| Formula | Symmetry | Theory | Isochoric heat capacity (50 K) [J/(mol K)] | Isochoric heat capacity (100 K) [J/(mol K)] | Isochoric heat capacity (200 K) [J/(mol K)] | Isochoric heat capacity (298 K) [J/(mol K)] | Isochoric heat capacity (600 K) [J/(mol K)] | Isochoric heat capacity (1000 K) [J/(mol K)] |
|---|---|---|---|---|---|---|---|---|
| Nb3Al2N | P4132 | r2SCAN | 15.6 | 57.6 | 106.8 | 126.0 | 142.8 | 147.0 |
| Co2YSi2 | I4/mmm, #139 | r2SCAN | 13.5 | 49.0 | 91.5 | 107.5 | 120.0 | 123.0 |